compound & symmetry & functional & remark & result \\
\hline
DyRhSi & Pnma & DFT-PBE & - & unit cell volume 217.0 Å³; number of atoms in the cell 12 \\
hexagonal Sb₂TcZr₆ & P6̄2m & DFT-r2SCAN & - & unit cell volume (Z = 1) 196.6 Å³ \\
triclinic BiPS₂Se₂ & P1̄ & r²SCAN+D4 & - & unit cell volume 315.0 Å³; number of formula units Z 2 \\
rhombohedral ClHLu & R3̄m & r²SCAN+D3(BJ) & - & unit cell volume (hexagonal axes, 18 atoms) 302.9 Å³ \\
K2NaZnF6 & Fm-3m & DFT-r2SCAN & - & unit cell volume (Z = 4) 562.2 Å³ \\
rhombohedral AlSc₄Zn₃ & R3̄m & DFT-PBEsol & - & unit cell volume (hexagonal axes, 24 atoms) 437.2 Å³ \\
monoclinic MoSe₈Ti₄ & C2/m & PET-OMat-S (machine-learned potential) & - & unit cell volume 542.2 Å³; number of atoms in the cell 26; volume per atom 20.86 Å³ \\
tetragonal GaInN₂ & P4̄m2 & DFT-r2SCAN & - & unit cell volume (4 atoms) 53.49 Å³ \\
rhombohedral Ca₃I₈Sn & R3̄m & r²SCAN+rVV10 & - & unit cell volume (hexagonal axes) 1453 Å³; number of formula units Z 3; volume per atom 40.37 Å³ \\
C6H8Cl2N2Pd & P2/c & r²SCAN+rVV10 & - & unit cell volume (38 atoms) 424.0 Å³; volume per atom 11.16 Å³ \\
Mg3Zn2O5 & R-3m & WC & - & unit cell volume (hexagonal axes) 287.9 Å³; number of formula units Z 3 \\
monoclinic ScCN₂H(CN₂) & Cm & DFT-r2SCAN & - & unit cell volume (Z = 2) 194.9 Å³ \\
tetragonal Pt₃Ta & I4/mmm & MACE-MPA-0 (machine-learned potential) & - & unit cell volume 254.0 Å³; number of atoms in the cell 16 \\
orthorhombic B₄NbV₂ & Immm & DFT-r2SCAN & - & unit cell volume (Z = 2) 127.8 Å³; volume per atom 9.130 Å³ \\
monoclinic Al₂Ge₃NiRu₄ & Cm & DFT-HSE06 & - & unit cell volume 260.7 Å³; number of formula units Z 2 \\
9R Cu & - & DFT-r2SCAN & - & unit cell volume (hexagonal axes) 103.3 Å³; number of atoms in the cell 9 \\
hexagonal MoN₂W & P6̄m2 & PET-MAD-S 1.6 (machine-learned potential) & - & unit cell volume 40.45 Å³; number of atoms in the cell 4 \\
orthorhombic C₂NiTb & Amm2 & DFT-r2SCAN & - & unit cell volume (Z = 2) 97.30 Å³ \\
orthorhombic LaN₂OTa & Pmc2₁ & DFT-r2SCAN & - & unit cell volume 133.4 Å³; number of atoms in the cell 10; volume per atom 13.34 Å³ \\
cubic K₂O₆RuTa & Fm3̄m & DFT-PBEsol & doubtful & unit cell volume (Z = 4) 481.7 Å³; volume per atom 12.04 Å³ \\
tetragonal AuLiO₂ & P4₂/mmc & DFT-r2SCAN & - & unit cell volume 93.36 Å³; number of formula units Z 2 \\
cubic TaZn₂ & Fd3̄m & r²SCAN+SOC & - & unit cell volume (24 atoms) 348.6 Å³ \\
monoclinic Al₂GaTe₃ & C2/m & r²SCAN+D3(BJ) & - & unit cell volume (24 atoms) 746.7 Å³ \\
rhombohedral CrS₈Sb₃ & R3̄m & r²SCAN+rVV10 & - & unit cell volume (hexagonal axes, Z = 3) 798.6 Å³ \\